crystal & space group & theory & result & expt. \\
\hline
CuSn3 & Pm-3m, no. 221 & DFT (r2SCAN) & D_calc 7.480 g/cm³; mean nearest-neighbour (NN) spacing 3.206 Å; a-axis lattice constant 4.533 Å; average nearest-neighbor distance at the 12-coordinate Sn site 3.206 Å & - \\
Bi2O3 & I-43d & DFT (r2SCAN) & D_calc 7.07 g/cm³; E_compound − E_competing phases 161 meV per atom; crystal binding energy relative to isolated atoms 3.74 eV/atom & Bi2O3 (P21/c): cohesive energy 3.61 eV per atom (heats of formation); Bi2O3 (α (bismite), P21/c): density 9.371 g/cm³ (298 K, X-ray density) \\